DFT results

We ran LDA on CsTlI3 (Pm-3m) and found that its cell volume V is 221.6 Å³ and its number of atoms in the cell is 5.
When wurtzite boron monoarsenide is calculated with PBEsol, the unit cell volume is 54.45 Å³ and the number of formula units Z is 2.
We ran PBEsol on Ga₂B₃N₄P (Imm2, no. 44) and found that its unit cell volume is 183.2 Å³ and its number of formula units Z is 2.
We ran WC on Au3InBi (P3m1) and found that its cell volume is 114.1 Å³, its number of formula units Z is 1 and its volume per atom is 22.83 Å³.
We ran PBE on VNbO₄ (Cmmm, no. 65) and found that its unit cell volume is 133.8 Å³ and its number of atoms in the cell is 12.
When Ta₂WMoP₄ (P6̄m2, no. 187) is calculated with PBEsol, the volume of the conventional unit cell is 118.4 Å³ and the number of atoms in the cell is 8.
When LiIrSb (P4/nmm, no. 129) is calculated with r²SCAN, the unit-cell volume is 110.3 Å³ and the number of atoms in the cell is 6.
When YLuInO₂ (I4mm, no. 107) is calculated with optPBE-vdW, the conventional cell volume (Z = 2) is 203.9 Å³.
We ran HSE06 on Mo2Ru2CN (Pm) and found that its volume of the conventional unit cell is 67.47 Å³ and its number of atoms in the cell is 6.
We ran HSE06 on NbPtSi₂ (P4/nmm, no. 129) and found that its volume of the unit cell is 120.8 Å³ and its number of atoms in the cell is 8.
We ran PBEsol on Zn3C (R-3m) and found that its unit cell volume (hexagonal axes) is 159.7 Å³, its number of formula units Z is 3 and its volume per atom is 13.31 Å³.
When Li8WSe3O16 (P2) is calculated with PET-OMat-S (machine-learned potential), the volume of the unit cell is 291.3 Å³, the number of atoms in the cell is 28 and the volume per atom is 10.40 Å³.